## NaCrMnO4 [Pnma]
PBE+U results
unit cell volume (Z = 4): 288.1 Å³

## hcp Mg
vdW-DF2 results
unit cell volume (2 atoms): 46.26 Å³
volume per atom: 23.13 Å³

## ZnCaRb2F6 [Fm-3m]
r²SCAN+D4 results
unit cell volume: 619.0 Å³
number of formula units Z: 4

## Sc6Ge2SbS3 [C2/m]
r2SCAN results
cell volume V: 485.0 Å³
number of atoms in the cell: 24

## MgSrSeTe [R3m]
PBEsol results
conventional cell volume (hexagonal axes, 12 atoms): 331.7 Å³

## C16H32CoN6O14 [P-1]
r²SCAN+rVV10 results
conventional cell volume (69 atoms): 590.0 Å³

## NbTaO5 [P2/m]
LDA+U results
unit cell volume: 228.3 Å³
number of formula units Z: 2
volume per atom: 16.31 Å³

## epsilon-Fe2N-type V2C
r²SCAN+SOC results
unit cell volume (9 atoms): 97.22 Å³
volume per atom: 10.80 Å³

## Al2Mn2HoC [P4/mmm]
r2SCAN results
unit cell volume (6 atoms): 85.08 Å³
volume per atom: 14.18 Å³

## Ta2TiCN2 [P-3m1]
WC results
volume of the conventional unit cell (Z = 1): 62.06 Å³
volume per atom: 10.34 Å³

## CoOHF [Pmn21]
r²SCAN+U+rVV10 results
unit cell volume: 71.92 Å³
number of atoms in the cell: 8
volume per atom: 8.990 Å³

## Co2NiSn2S2 [C2/m]
PET-OMat-S (machine-learned potential) results
unit cell volume: 224.1 Å³
number of atoms in the cell: 14